First-principles data

According to r2SCAN, FeMo3S4 [P-1] has a shear modulus of 46.4 GPa, a Young's modulus of 120 GPa, a Poisson ratio of 0.29, a density of 5.77 g/cm³, a hydrostatic bulk modulus of 85.5 GPa and a universal anisotropy index of 2.6.